DFT results

| formula | symmetry | case | theory | remark | result |
|---|---|---|---|---|---|
| Y5CuGa4 | P4/mmm | - | r2SCAN | metallic, and in good metals electrons carry most of the heat | bulk over shear modulus 2.08; longitudinal sound speed 4.47 km/s; transverse sound speed 2.42 km/s; mean sound speed 2.70 km/s; Debye temperature 285 K; minimum lattice thermal conductivity 0.65 W/(m K) |
| Nb₃S₄ (niobium sulfide) | P3̄m1 | freestanding sheet, 2-layer | vdW-DF3-opt2 | - | cleavage energy 0.41 J/m2 |
| CaZr₄O₉ (calcium zirconium oxide) | C2/m | - | r2SCAN | - | mean Bader basin volume (Ca) 12.8 Å³; mean Bader basin volume (Zr) 10.2 Å³; mean Bader basin volume (O) 13.4 Å³ |
| Mg5Ag4Ga | P4/mmm | - | r2SCAN | - | resistivity times mean free path along worst axis 12.5 ×10⁻¹⁶ Ω m² |
| Y₄PS₂ | C2/m | - | r2SCAN | - | shear modulus 44.5 GPa; Young's modulus 112 GPa; Poisson ratio 0.26; density 4.42 g/cm³; hydrostatic bulk modulus 76.2 GPa; universal anisotropy index 0.06 |
| MgRu₆P₄ (magnesium ruthenium phosphide) | P6̄m2 | - | r2SCAN | - | plasma energy (a) 2.9 eV; plasma energy (c) 4.2 eV |
| intermetallic MgGa₄Al | P6/mmm | - | r2SCAN | - | permittivity at 633 nm (ε1) -49; permittivity at 633 nm (ε2) 16 |
| SrLaZnRuO₆ | Pc | - | r2SCAN | - | bulk modulus 156 GPa |